cubic gallium monophosphide, -1.2% biaxial strain in the (001) plane by PBE0@PBE -> calculated bandgap energy 2.8 eV; vs expt.: unstrained GaP (F-43m): band gap = 2.26 eV (approximate)